When a 2D sheet of PbI2 (bilayer, 0° twist, I atop Pb) is calculated with PBE+D3(BJ), the bilayer E_bind per unit area is 0.186 J/m^2.
When a 2D sheet of LuLaGeI2 (bilayer, 180° twist, I on top of Lu) is calculated with PET-OMAD-S+D3(BJ) (machine-learned potential), the bilayer E_bind per unit area is 0.420 J/m^2.
When a sheet of MoSe2 (two layers, parallel, Se over Se) is calculated with PBE+D3(BJ), the bilayer E_bind per unit area is 0.349 J/m^2.
We ran PBE+D3(BJ) on a 2D sheet of ordered In0.5Ga0.5Se (bilayer, 180° twist, Se on top of In) and found that its bilayer E_bind per unit area is 0.293 J/m^2.